Computed values

## O4 Pt1 S1 (Ibam, #72)
r²SCAN+rVV10 results
layer electron affinity: 5.45 eV
layer thickness between outermost nuclei: 1.82 Å
layer spacing in the crystal: 4.14 Å
shortest contact between layers: 2.89 Å